Al5Fe6Mn (Cmmm); SevenNet-l3i5 (machine-learned potential); volume of the unit cell (Z = 2) 282.7 Å³
Ag4Mg2Zn (Cmmm); r²SCAN; unit-cell volume 259.0 Å³; number of formula units Z 2
As3Mg2PSn2 (C2); r2SCAN+rVV10; conventional cell volume 426.9 Å³; number of atoms in the cell 16
NbTa8 (I4/mmm); GGA-PBEsol; cell volume 318.4 Å³; number of atoms in the cell 18; volume per atom 17.69 Å³
WTc2Ga (Fm-3m); r2SCAN+rVV10; cell volume 231.5 Å³; number of formula units Z 4
Bi2Cl2STe (P3m1); rVV10; unit cell volume (Z = 1) 185.7 Å³
Al2Au2SSe3 (Pm); HSE06+D3; cell volume 202.7 Å³; number of formula units Z 1
LaLi2O4Tl (I-42m); r²SCAN; unit cell volume 207.4 Å³; number of atoms in the cell 16; volume per atom 12.96 Å³
BrF5Pb2Ra (P4/nmm); r²SCAN; conventional cell volume (18 atoms) 355.1 Å³
AgCuS6Sc2Sn2 (Cm); GGA-PBEsol; unit-cell volume 489.9 Å³; number of formula units Z 2
HfMgPd2 (Fm-3m); rVV10; conventional cell volume (16 atoms) 281.8 Å³; volume per atom 17.61 Å³
Cu2HgSeTe3Ti (Cm); r²SCAN; unit-cell volume (Z = 2) 439.9 Å³
Ca3BC2H (P4/mmm); r²SCAN; unit cell volume (Z = 1) 107.0 Å³
ordered Ge0.5Si0.5Se (P2_1/m); r2SCAN+rVV10; cell volume 203.1 Å³; number of atoms in the cell 8; volume per atom 25.39 Å³
Co6Ge4Pt (P3m1); PET-OMat-S (machine-learned potential); unit cell volume 146.3 Å³; number of atoms in the cell 11; volume per atom 13.30 Å³
Na4NiO4 (C2/m); GGA-PBEsol; unit-cell volume 233.5 Å³; number of formula units Z 2
As2Ca3P (P-62m); r2SCAN+rVV10; unit cell volume (Z = 2) 303.0 Å³
Hf4NS5 (C2/m); r²SCAN; cell volume V (20 atoms) 369.4 Å³
Ge7S2SeTe4 (R3m); PET-MAD-S 1.6 (machine-learned potential); volume of the conventional unit cell (hexagonal axes) 1066 Å³; number of formula units Z 3; volume per atom 25.38 Å³
RbMgBr3 (P4/mbm); r²SCAN; unit-cell volume 301.7 Å³; number of formula units Z 2; volume per atom 30.17 Å³
CoNiPt (P3m1); HSE; unit cell volume (Z = 2) 79.45 Å³; volume per atom 13.24 Å³
PbSSeSn (Amm2); r²SCAN; unit-cell volume (Z = 2) 216.6 Å³
SrCd3(CO3)4 (R32); r²SCAN; unit-cell volume (hexagonal axes, Z = 3) 744.6 Å³
Pb3STe2 (I4/mmm); r²SCAN; unit-cell volume (Z = 2) 387.6 Å³